DFT results

Calculations on ZnIn2Te3S (P1) with r2SCAN+rVV10 shifted to the HSE06 gap yield a refractive index at 589 nm (at 53° from a) of 3.16, a refractive index at 589 nm (at 33° from c) of 3.40 and a refractive index at 589 nm (at 31° from b) of 3.42.
Calculations on Na5O10P3 (No. 15) with r2SCAN shifted to the HSE06 gap yield a refractive index at 589 nm (at 45° from c) of 1.51, a refractive index at 589 nm (along b) of 1.52 and a refractive index at 589 nm (at 42° from a) of 1.52. Experiment gives Na5O10P3 (β) a refractive index of 1.477 (at 589 nm, middle principal value).
With r2SCAN shifted to the HSE06 gap, we obtain for B2BaS6 (No. 64) a refractive index at 589 nm (along a) of 2.34, a refractive index at 589 nm (along b) of 2.28 and a refractive index at 589 nm (along c) of 2.26.
Calculations on C14H8MnN8 (No. 15) with r2SCAN+rVV10 shifted to the HSE06 gap yield a refractive index at 589 nm (at 44° from a) of 1.64, a refractive index at 589 nm (along b) of 1.85 and a refractive index at 589 nm (at 43° from c) of 1.92.
Calculations on I5K2Pr (No. 62) with r2SCAN+rVV10 shifted to the HSE06 gap yield a refractive index at 589 nm (along a) of 2.08, a refractive index at 589 nm (along b) of 2.11 and a refractive index at 589 nm (along c) of 2.10.
With r2SCAN+rVV10 shifted to the HSE06 gap, we obtain for Sr2HgP2 (Cmc21) a refractive index at 589 nm (along a) of 3.64, a refractive index at 589 nm (along b) of 3.60 and a refractive index at 589 nm (along c) of 3.57.
Calculations on CoO6RhY2 (No. 14) with r2SCAN+U shifted to the HSE06 gap yield a refractive index at 589 nm (at 18° from c) of 2.57, a refractive index at 589 nm (at 17° from a) of 2.60 and a refractive index at 589 nm (along b) of 2.69.
With r2SCAN shifted to the HSE06 gap, we obtain for CrNp2S6Tl3 (No. 12) a refractive index at 589 nm (along b) of 2.48, a refractive index at 589 nm (at 34° from a) of 2.74 and a refractive index at 589 nm (at 17° from c) of 2.96.
With r2SCAN+rVV10 shifted to the HSE06 gap, we obtain for GeHg2S (No. 160) a refractive index at 589 nm (across c) of 4.49 and a refractive index at 589 nm (along c) of 4.73.
With r2SCAN shifted to the HSE06 gap, we obtain for K2O3Si (No. 64) a refractive index at 589 nm (along a) of 1.57, a refractive index at 589 nm (along b) of 1.58 and a refractive index at 589 nm (along c) of 1.57. Experimentally, K2O3Si (phase not stated) has a refractive index of 1.528 (at 589 nm, greatest principal value, 298 K).
With r2SCAN+rVV10 shifted to the HSE06 gap, we obtain for IrI3 (R-3) a refractive index at 589 nm (across c) of 3.12 and a refractive index at 589 nm (along c) of 2.87.
Calculations on CuO7Pr4 (No. 12) with r2SCAN shifted to the HSE06 gap yield a refractive index at 589 nm (at 64° from c) of 1.99, a refractive index at 589 nm (at 21° from a) of 2.08 and a refractive index at 589 nm (along b) of 2.52.
Calculations on W2Ru (I4/mmm) with DFT-PBEsol yield a refractive index at 589 nm of 2.747 and a refractive index at 193 nm of 1.271.
With r2SCAN shifted to the HSE06 gap, we obtain for RbAgPtF6 (P312) a refractive index at 589 nm (across c) of 1.58 and a refractive index at 589 nm (along c) of 1.52.
Calculations on C8H12Br4Se (P-1) with r2SCAN+rVV10 shifted to the HSE06 gap yield a refractive index at 589 nm (at 29° from a) of 1.83, a refractive index at 589 nm (at 17° from b) of 1.90 and a refractive index at 589 nm (perpendicular to the ab plane) of 2.59.
With r2SCAN+U shifted to the HSE06 gap, we obtain for AuFeO6Sr2 (No. 12) a refractive index at 589 nm (at 25° from a) of 3.23, a refractive index at 589 nm (along b) of 3.27 and a refractive index at 589 nm (at 10° from c) of 3.33.